Ba2Sb [No. 62] | r²SCAN+rVV10 | Fermi-level DOS including spin-orbit effects: 0.08 per eV per atom